Computed values

| compound | space group | case | functional | remark | result |
|---|---|---|---|---|---|
| Cu₄RuTa | F4̄3m | - | PBEsol | - | lowest optical phonon at the zone centre (negative if imaginary) 109.2 cm⁻¹ |
| Ga₂InPAs₂ | Cm | Te incorporated on the As sublattice (TeAs) (next to 3 Ga and 1 In), 1-in-12 replacement | PBEsol | doubtful | substitution energy 0.80 eV |